Computed values

compound; symmetry; functional; remark; result
LaPtPd4; Cmmm; SG4; -; "cell volume (12 atoms) 215.2 Å³; volume per atom 17.93 Å³"
Hf₃Fe₄Sn; R3̄m, #166; r2SCAN+rVV10; -; volume of the unit cell (hexagonal axes, 24 atoms) 355.8 Å³
Ag₁₈CuN₆Se₅O₁₈; P3, #143; r2SCAN; -; "cell volume 696.0 Å³; number of atoms in the cell 48; volume per atom 14.50 Å³"
K₂MgSiS₄; I4̄2m, #121; r2SCAN+rVV10; -; "conventional cell volume 365.4 Å³; number of formula units Z 2"
NbP; I4₁md, #109; r2SCAN; -; "cell volume 127.5 Å³; number of atoms in the cell 8"
Ni₂Ag₂F₇; C2/m, #12; PBE+U; -; cell volume (Z = 4) 575.5 Å³
In₃GaN₂Sb₂; Cm, #8; LDA; -; "unit cell volume (16 atoms) 345.4 Å³; volume per atom 21.59 Å³"
Nb₄TiMo₃; P4/mmm, #123; r2SCAN; -; unit cell volume (Z = 1) 135.1 Å³
Fe₃Ni₂; R3̄m, #166; PBEsol; doubtful; unit cell volume (hexagonal axes, Z = 3) 153.4 Å³
α-NaFeO₂; R3̄m, #166; r2SCAN+U; -; "unit cell volume (hexagonal axes, Z = 3) 127.4 Å³; volume per atom 10.62 Å³"
h-TbInO₃; -; SCAN; -; "volume of the unit cell 419.4 Å³; number of formula units Z 6"
CsKNaAu₃Bi₂; R3m, #160; PBEsol; -; conventional cell volume (hexagonal axes, Z = 3) 720.0 Å³
1T-HfS2; P-3m1; PBE+D3(BJ); -; "volume of the conventional unit cell 64.93 Å³; number of atoms in the cell 3; volume per atom 21.64 Å³"
PdPtAgS₃; C2/m, #12; r2SCAN; -; "conventional cell volume 447.3 Å³; number of formula units Z 4"
Hf₃Co₄Pb₄; Immm, #71; PBE; -; "volume of the conventional unit cell 416.0 Å³; number of atoms in the cell 22"
HfTi₂Si₃C₆; Cm, #8; PET-OMAD-S (machine-learned potential); -; "volume of the conventional unit cell 289.7 Å³; number of formula units Z 2"
SrMn₂F₆; P3̄1m, #162; r2SCANh; -; "volume of the conventional unit cell 136.3 Å³; number of atoms in the cell 9"
RbK5P2; P3m1; PET-OMat-S (machine-learned potential); -; "conventional cell volume 297.6 Å³; number of formula units Z 1; volume per atom 37.20 Å³"
Fe4Co4Si3Ge; Pm; PET-OMat-S (machine-learned potential); -; "volume of the unit cell 133.8 Å³; number of atoms in the cell 12"
RbGaSbH; P3m1, #156; PET-OMAD-S (machine-learned potential); -; "unit cell volume 102.7 Å³; number of formula units Z 1"
hcp Hf; P63/mmc; r2SCAN; -; "cell volume (2 atoms) 44.92 Å³; volume per atom 22.46 Å³"
Mo₂O₅; Pmmn, #59; r2SCAN+U; -; conventional cell volume (Z = 2) 192.5 Å³
Sr₂Zn; I4/mcm, #140; PET-MAD-S 1.6 (machine-learned potential); -; "conventional cell volume 467.4 Å³; number of formula units Z 4"
Ba₂PbZrO₆; R3̄, #148; r2SCAN; -; "unit cell volume (hexagonal axes) 456.9 Å³; number of atoms in the cell 30"
La₄Bi₂SbSe; P2/m, #10; r2SCAN+rVV10; -; "unit cell volume 271.0 Å³; number of formula units Z 1"
IrBiTe; Pmn2₁, #31; r2SCAN; -; cell volume V (6 atoms) 147.8 Å³
InBSb2; R3m; MACE-MPA-0 (machine-learned potential); -; unit cell volume (hexagonal axes, 12 atoms) 314.4 Å³
WCo; R3̄m, #166; MACE-MPA-0 (machine-learned potential); -; "cell volume (hexagonal axes, Z = 3) 81.08 Å³; volume per atom 13.51 Å³"
CaMg2N2; P-3m1; PET-OMat-S+D3(BJ) (machine-learned potential); -; "volume of the conventional unit cell 64.60 Å³; number of atoms in the cell 5"
rock-salt HfC; -; PET-OMAD-S (machine-learned potential); -; volume of the unit cell (Z = 4) 97.98 Å³
Ni₃SnSiP; Cmc2₁, #36; PBEsol; -; unit cell volume (24 atoms) 324.2 Å³
BaRh₂Sb₂; I4/mmm, #139; r2SCAN+rVV10; -; "volume of the unit cell 245.0 Å³; number of atoms in the cell 10"